Q: What does r²SCAN give for hexagonal LaZr35 intermetallic (P-6m2, No. 187)?
A: The total spin moment per formula unit is 0.00 μB.

Task: estimate the r²SCAN result for monoclinic LiAl4O5(OH)3 (P2_1/m, No. 11).
Answer: total spin moment per formula unit 0.00 μB

Task: estimate the rVV10 result for tetragonal Ca2MnO2Cl2 (I4/mmm, No. 139) (remark: another spin order may be lower).
Answer: total spin moment per formula unit 3.69 μB

Task: estimate the HSE result for rhombohedral caesium germanium chloride (R3m, No. 160).
Answer: total spin moment per formula unit 0.00 μB

Task: estimate the r²SCAN result for NiAs-type PtPb.
Answer: total spin moment per formula unit 0.00 μB

Task: estimate the r²SCAN result for orthorhombic ThScGe4 (thorium scandium germanide) (Amm2, No. 38).
Answer: total spin moment per formula unit 0.00 μB

Q: What does r²SCAN give for tetragonal VCr2Cu intermetallic (P4/mmm, No. 123)?
A: The total spin moment per formula unit is 3.74 μB.

Q: What does optPBE-vdW give for orthorhombic Ta3MnIr4 intermetallic (Cmmm, No. 65) (remark: another spin order may be lower)?
A: The total spin moment per formula unit is 1.41 μB.